According to r2SCAN, NiAs-type BeTe in P63/mmc has a mean Bader effective charge QB of Be of 1.46 e and a mean Bader effective charge QB of Te of -1.46 e. According to r2SCAN+U, CrCsF6Mo in C2/c has an average atomic basin volume of cesium from Bader analysis of 37.1 Å^3, an average atomic basin volume of chromium from Bader analysis of 11.0 Å^3, an average atomic basin volume of molybdenum from Bader analysis of 13.3 Å^3 and an average atomic basin volume of fluorine from Bader analysis of 16.5 Å^3. At the r2SCAN+U level, Mn2NbV3O12 in C2/m shows a principal EFG component Vzz at the Nb site of 6.18 ×10²¹ V/m², an asymmetry parameter of the electric field gradient at Nb of 0.14, an absolute value of eQV_zz/h at the niobium nucleus of 47.8 MHz and a highest NQR transition frequency for Nb of 7.95 MHz. At the HSE06 level, CuInS4Sc2 in Cmcm shows a calculated band gap of 0.8 eV. According to HSE06, an oxygen vacancy defect next to aluminum substituting for silicon (Vac_O–Al_Si) in sinoite (disilicon dinitride oxide) has a transition level ε(+/-) measured from the VBM of 2.12 eV and a transition level ε(+/-) measured down from the CBM of 4.48 eV. At the r2SCAN level, PbZnTe2 in C2/m shows a harmonic mean of the directional hole effective masses of 0.600 m_e. According to r2SCAN, Pt3SiY in P4mm has an ε″ (interband, 0.5 eV) of 19, an ε″ (interband, 0.75 eV) of 20, an ε″ (interband, 1 eV) of 34, an ε″ (interband, 1.25 eV) of 39, an ε″ (interband, 1.5 eV) of 34 and an ε″ (interband, 2 eV) of 21. According to r2SCAN+rVV10, ThSe2(100) (Pnma)/InP(110) (F-43m) has a work of separation of 0.540 J/m2, a shortest interfacial contact distance of 2.27 Å and an interface dipole Δ of 0.449 eV. At the HSE06 level, a (001) slab of stannite Cu2HgSiTe4 (outermost layer a half-occupied layer of Cu, subsurface 2 Te, from the bulk band edges) shows a CBM depth below vacuum of 4.0 eV. At the r2SCAN+rVV10 level, B4Tl2Zr3 in P-3m1 shows a mean atomic volume of 15 Å³ per atom. At the HSE06+SOC level, valence-band holes in N2NaNb in R-3m shows a max. power factor/τ (Seebeck magnitude ≥ 100 μV/K, T = 300 K) of 15 ×10¹⁰ W/(m K² s). According to r2SCAN, AsBaF7 in P-1 (for T = 300 K) has a lattice contribution to the thermal conductivity of 0.81 W m-1 K-1, a κL (isotopically pure) of 0.81 W m-1 K-1, a polycrystalline lattice thermal conductivity (100 nm grain size) of 0.78 W m-1 K-1, a thermal diffusivity due to phonons of 0.34 mm²/s, a constant-volume volumetric heat capacity ρc_v of 2.37 MJ/(m³ K) and an anharmonic phonon line width in % of frequency (heat-capacity-weighted average) of 6.2.